Task: estimate the r2SCAN+rVV10, harmonic, at constant volume result for Co2TiTa2Te4 (space group P-3m1).
Answer: C_V(298 K) from r2SCAN harmonic phonons 212.4 J/(mol K)